Computed values

BaHg2(AsO4)2 (P-1) by r2SCAN meta-GGA → average volume per atom 16.5 Å^3/atom